Simulation summary

compound, symmetry, theory, remark, result
AcGe2, "P6/mmm, hexagonal", r2SCAN+rVV10, -, magnetic moment per formula unit 0.00 μB
Cu2ZnO2, P212121, r2SCAN+rVV10, -, total magnetic moment 0.00 μB per formula unit
MnScO2F, "Cc, monoclinic", BEEF-vdW, -, total magnetic moment per formula unit 0.00 μB
VCuZn2, "P4/mmm, tetragonal", PBEsol, not the ground state, total spin moment 1.04 μB/formula unit
Co2NiGaN, P4/mmm, r²SCAN, -, magnetic moment 2.13 μB/formula unit
V3Zn2Ga2Al5, "P4mm, tetragonal", r²SCAN, -, total spin moment per formula unit 0.00 μB
Sc5AsSe4, Immm, r²SCAN, -, net moment 0.00 μB per formula unit
Fe3PbSn2, P6/mmm, PBEsol, not the ground state, total spin moment per formula unit 5.59 μB
PtNi3, C2/m, HSE06, -, magnetic moment 3.09 μB per formula unit
TlCrCl3, "C2/c, monoclinic", r2SCAN+U, -, net moment 4.0 μB/formula unit
KSmTe2, "R-3m, rhombohedral", r2SCAN+rVV10, 4f moments left out, magnetic moment 0.00 μB per formula unit
Fe2Ir, "Cmcm, orthorhombic", PBEsol, not the ground state; doubtful, magnetic moment 0.05 μB per formula unit
gamma′-Ni3Al, Pm-3m, vdW-DF3-opt2, -, net moment 0.71 μB/formula unit
Y3Te2Se2, "Cmmm, orthorhombic", r2SCAN+rVV10, -, magnetic moment 0.00 μB/formula unit
zinc tantalate, "R3, rhombohedral", r2SCANh, -, total spin moment 0.00 μB per formula unit
Y2NiCrO6, P21/c, r²SCAN, the magnetic order is undecided, magnetic moment 4.0 μB/formula unit
TaNiAs2, "Pnma, orthorhombic", r²SCAN, -, magnetic moment 0.00 μB per formula unit
Rb2PtSb, "Cmcm, orthorhombic", r2SCAN+rVV10, the magnetic order is undecided, total magnetic moment 0.53 μB/formula unit
CaV2O4, "P2_1, monoclinic", r2SCAN+U, -, total magnetic moment per formula unit 0.00 μB
Ti3AlIr4Co16, "P-43m, cubic", revTPSS, doubtful; another spin order may be lower, net moment 25.75 μB per formula unit
LaFe2Al10, "Cmcm, orthorhombic", r²SCAN, -, total magnetic moment per formula unit 0.00 μB
Tm3Mg2Al, "P4/mmm, tetragonal", r²SCAN, 4f moments left out; the magnetic order is undecided, total spin moment per formula unit 0.35 μB
KZn3InSe5, P212121, r²SCAN, -, net moment per formula unit 0.00 μB
La5DyAl2, Amm2, PBEsol, 4f moments left out, magnetic moment 0.00 μB/formula unit
defect chalcopyrite CdAl2S4, I-4, HSE06, -, net moment 0.00 μB/formula unit
NaAg2SI, "Amm2, orthorhombic", r2SCAN+rVV10, -, total magnetic moment 0.00 μB per formula unit
Fe5Pd4, I4/mmm, r²SCAN, -, total magnetic moment 16.65 μB per formula unit
Sr2(CO3)(OH)2, "Cmcm, orthorhombic", HSE06+D3, -, magnetic moment 0.00 μB per formula unit
V3Al, Pm-3n, HISS, other calculations of this phase find no net moment, total magnetic moment 2.36 μB per formula unit
Ru3Rh7, "C2/m, monoclinic", r²SCAN, -, net moment 0.00 μB per formula unit
LiBiTe2, "R-3m, rhombohedral", r2SCAN+rVV10, -, total spin moment 0.00 μB/formula unit
MoTeSe, P-3m1, r2SCAN+D4, -, net moment per formula unit 0.00 μB